DFT results

DFT-r2SCAN run on Ca4ScSn3 (I4/mcm) finished: volume of the conventional unit cell = 934.7 Å³, number of atoms in the cell = 32
DFT-r2SCAN run on CoSb2O4 (P42/mbc) finished: volume of the conventional unit cell (28 atoms) = 430.9 Å³, volume per atom = 15.39 Å³
DFT (LDA) run on tetragonal SeTe4Zn5 (I-4, no. 82) finished: volume of the conventional unit cell = 511.8 Å³, number of formula units Z = 2, volume per atom = 25.59 Å³
r2SCAN+SOC run on LaCuO3 (R-3c) finished: volume of the conventional unit cell (hexagonal axes, 30 atoms) = 343.6 Å³, volume per atom = 11.45 Å³
DFT-PBEsol run on LaTiNO2 (I212121) finished: volume of the conventional unit cell (20 atoms) = 241.3 Å³
TM run on monoclinic Br4CdI2InTl (C2, no. 5) finished: volume of the conventional unit cell = 646.7 Å³, number of formula units Z = 2, volume per atom = 35.93 Å³
r2SCAN+U run on triclinic Co2Mn3O24P6Sn (P1, no. 1) finished: volume of the conventional unit cell (Z = 1) = 433.1 Å³, volume per atom = 12.03 Å³
DFT-PBEsol run on Li3Ta2NbO9 (Cmmm) finished: volume of the conventional unit cell = 363.9 Å³, number of formula units Z = 2, volume per atom = 12.13 Å³
SevenNet-0 (machine-learned potential) run on orthorhombic aluminum niobate (Pbcn, no. 60) finished: volume of the conventional unit cell (Z = 4) = 249.3 Å³, volume per atom = 10.39 Å³
SCAN+rVV10 run on tetragonal Ca2ClInO3 (P4/nmm, no. 129) finished: volume of the conventional unit cell (Z = 2) = 222.8 Å³
r2SCAN+rVV10 run on LaRu2Zn2C (P4/mmm) finished: volume of the conventional unit cell (6 atoms) = 93.87 Å³, volume per atom = 15.65 Å³
DFT-r2SCAN run on orthorhombic CuLiZn2 (Pmma, no. 51) finished: volume of the conventional unit cell = 104.6 Å³, number of atoms in the cell = 8, volume per atom = 13.07 Å³
DFT-r2SCAN run on tetragonal BaCuGe2Mg (I-4m2, no. 119) finished: volume of the conventional unit cell (10 atoms) = 221.6 Å³
GFN1-xTB (tight binding) run on rhombohedral C5PbSi4 (R3m, no. 160) finished: volume of the conventional unit cell (hexagonal axes) = 370.1 Å³, number of atoms in the cell = 30, volume per atom = 12.34 Å³
DFT-r2SCAN run on monoclinic S7Sc3Tb2 (C2/m, no. 12) finished: volume of the conventional unit cell = 491.5 Å³, number of atoms in the cell = 24
MACE-MPA-0 (machine-learned potential) run on tetragonal FeS4Zn3 (I-42m, no. 121) finished: volume of the conventional unit cell (16 atoms) = 319.8 Å³